crystal  symmetry  functional  remark  result
TiTa3C2N2  R-3m  DFT-PBEsol  -  unit-cell volume (hexagonal axes) 250.6 Å³; number of atoms in the cell 24
tetragonal In2GaAsP2  #119  DFT-PBEsol  -  unit-cell volume 292.6 Å³; number of formula units Z 2
trigonal Y2ScN3  #164  DFT (r2SCAN)  -  conventional cell volume 81.34 Å³; number of atoms in the cell 6; volume per atom 13.56 Å³
orthorhombic Sr2Au3Ge5  #72  DFT-PBE  -  unit-cell volume (40 atoms) 892.4 Å³
tetragonal WNi  #123  DFT (r2SCAN)  -  unit cell volume 26.26 Å³; number of formula units Z 1
rhombohedral Ba2Rh2Zn  #166  DFT (r2SCAN)  -  cell volume V (hexagonal axes) 498.0 Å³; number of formula units Z 3
monoclinic Li2HgGeS3Se  #8  SevenNet-0 (machine-learned potential)  -  cell volume 365.4 Å³; number of atoms in the cell 16
cubic Pd2MnSn  #225  MACE-MPA-0 (a learned potential that was trained on PBE), at its own relaxed structure and not DFT's  -  unit cell volume 264.3 Å³; number of atoms in the cell 16
monoclinic Rb2CdPuSe4  #10  r2SCAN+rVV10  -  volume of the unit cell 238.5 Å³; number of atoms in the cell 8
orthorhombic PdSn4  #68  DFT (r2SCAN)  -  cell volume 483.1 Å³; number of formula units Z 4
cinnabar mercury telluride  -  DFT (r2SCAN)  -  cell volume (Z = 3) 196.4 Å³
tetragonal Gd2CrSiO8  #82  DFT (r2SCAN)  -  cell volume (24 atoms) 280.6 Å³
tetragonal Hf2TiSb  #123  PET-OMat-S (machine-learned potential)  -  volume of the unit cell 82.92 Å³; number of formula units Z 1; volume per atom 20.73 Å³
orthorhombic LiNi3O4  #71  DFT (r2SCAN)  -  unit cell volume 278.4 Å³; number of formula units Z 4
Ti2Al  Cmcm  r2SCAN+D3(BJ)  -  volume of the conventional unit cell 193.7 Å³; number of atoms in the cell 12
rhombohedral ordered HgS0.5Te0.5  #160  Stillinger-Weber (force field)  -  unit cell volume (hexagonal axes, 12 atoms) 348.1 Å³
orthorhombic Ag2SnSe3  #44  rev-vdW-DF2  -  cell volume V (Z = 2) 345.7 Å³
Ti5Sn3O16  P-4m2  r2SCAN+U  -  unit cell volume 294.7 Å³; number of atoms in the cell 24; volume per atom 12.28 Å³
rhombohedral ordered Mg0.5Hg0.5MnTe2  #160  DFT (r2SCAN)  not the ground state  unit cell volume (hexagonal axes) 802.3 Å³; number of atoms in the cell 24
trigonal NiAgIn  #156  SevenNet-l3i5 (machine-learned potential)  -  cell volume 202.5 Å³; number of atoms in the cell 12; volume per atom 16.87 Å³
tetragonal HoPt2Ge2  #129  DFT-PBE  -  cell volume V 186.4 Å³; number of formula units Z 2
tetragonal Li2Mg2HgCd5  #123  DFT (r2SCAN)  -  unit cell volume 195.8 Å³; number of formula units Z 1
Mg2PtAgIn2  F222  DFT-PBE  -  cell volume V (24 atoms) 499.2 Å³; volume per atom 20.80 Å³
orthorhombic SnTeO4  #65  PBE+D3(BJ)  -  conventional cell volume 166.4 Å³; number of formula units Z 2
rhombohedral Al4P3Sb  #160  PET-OMAD-S (machine-learned potential)  -  unit-cell volume (hexagonal axes) 535.8 Å³; number of formula units Z 3
orthorhombic SnPN3  #38  PET-OMat-S (machine-learned potential)  -  cell volume (Z = 2) 140.6 Å³
triclinic AgAu3Hg4SeS3  #1  PET-MAD-S 1.6 (machine-learned potential)  -  conventional cell volume (Z = 1) 303.8 Å³
TiPtCu  P4/nmm  HISS  -  unit cell volume (6 atoms) 86.80 Å³; volume per atom 14.47 Å³
monoclinic RuCoPd2Si8  #10  PET-OMat-S (machine-learned potential)  doubtful: it relaxed to a cell whose proportions differ from the given one's by over 8%  unit cell volume 181.0 Å³; number of atoms in the cell 12
TlSrVO4  P212121  DFT (r2SCAN)  -  unit cell volume 444.6 Å³; number of formula units Z 4
CsK2Te6  C2/m  r2SCAN+rVV10  -  unit cell volume 718.0 Å³; number of formula units Z 2
Sn5C  P-6m2  DFT-PBEsol  -  cell volume V (12 atoms) 335.4 Å³